DFT results

* SOF2 [Pmn21]: HSE06+D3 calculated minimum direct band gap 7.30 eV, D_calc 2.07 g/cm^3, signed distance to the hull of all other phases (positive above) -25 meV per atom